Q: What does DFT (r2SCAN) give for hexagonal Zn$_3$Ni$_2$Sc$_3$ [P$\bar{6}$2m, no. 189]?
A: The r2SCAN resistivity of a square wire of width 8 nm at 300 K, including any spin-orbit correction is 36.5 micro-ohm cm, the τ$_{Drude}$ (300 K, r2SCAN, SOC-corrected where applicable) is 7.2 fs, the phonon-limited resistivity at 77 K from the Ziman formula (r2SCAN, including any spin-orbit correction) is 8.03 micro-ohm cm, the unscreened free-carrier plasma energy (r2SCAN meta-GGA, any SOC correction included) is 3.76 eV, the relative temperature coefficient of the electron-phonon resistivity, d(ln ρ)/dT, at 300 K is 0.359 % per K and the resistivity along the most resistive direction divided by that along the least resistive (r²SCAN, any spin-orbit correction included) is 2.09.

Task: estimate the DFT (r2SCAN) result for famatinite-type Cu$_3$AsSe$_4$.
Answer: r2SCAN resistivity of a square wire of width 8 nm at 300 K, including any spin-orbit correction 125.7 micro-ohm cm, τ$_{Drude}$ (300 K, r2SCAN, SOC-corrected where applicable) 20.0 fs, phonon contribution to the electrical resistivity at 77 K (Ziman formula) 13.04 micro-ohm cm, unscreened free-carrier plasma energy (r2SCAN meta-GGA, any SOC correction included) 1.87 eV, r2SCAN phonon-limited temperature coefficient of resistivity α at 300 K with any correction for spin-orbit coupling 0.352 % per K and resistivity along the most resistive direction divided by that along the least resistive (r²SCAN, any spin-orbit correction included) 1.23